First-principles data

[r2SCAN+rVV10] AsCuSe₂ (Cm, #8): reflectivity at 450 nm = 40 %, reflectivity at 550 nm = 37 %, reflectivity at 633 nm = 36 %, reflectivity at 650 nm = 36 %
[r2SCAN+SOC] BaPb (Cmcm, #63), holes (remark: The undoped crystal's own electrons and holes change the coefficient by 10 μV/K or more up to 10²¹ per cm³ at 300 K, up to 10²¹ at 600 K and up to 10²¹ at 900 K, and the second set's often at heavier doping and lower temperature too. Those values, of which some even have their sign reversed, hang on the overlap, and on giving electrons and holes the same relaxation time. r2SCAN can close a real gap. HSE06 gives these bands no gap): thermopower at room temperature for a doping level of 1e+18 cm⁻³ = -8 uV/K, thermopower at room temperature for a doping level of 1e+19 cm⁻³ = -8 uV/K, thermopower at room temperature for a doping level of 1e+20 cm⁻³ = -7 uV/K, thermopower at room temperature for a doping level of 1e+21 cm⁻³ = -1 uV/K
[DFT (r2SCAN)] SrHfS3 (Pmc21): E_f = -2.0 eV per atom
[DFT (r2SCAN)] GeK₄O₄ (P1̄, #2), 300 K: ω at 50% κph accumulation = 44 cm-1, ω at 90% κph accumulation = 173 cm-1
[DFT (r2SCAN)] Na₂O₆PtTe (P3̄1c, #163), 300 K: ω at 50% κph accumulation = 80 cm-1, ω at 90% κph accumulation = 143 cm-1
[DFT (r2SCAN)] SrCa2LaS4 (P2/m): B0 = 64 GPa
[r2SCAN+U+rVV10] Cl₂CrCs₂F₄ (I4/mmm, #139): mean Cr spin magnetic moment including the spin polarization it induces = 2 μ_B
[DFT (r2SCAN)] Ba₂Ca₅ (R3̄m, #166): electron population outside the atomic regions per formula unit = 0.11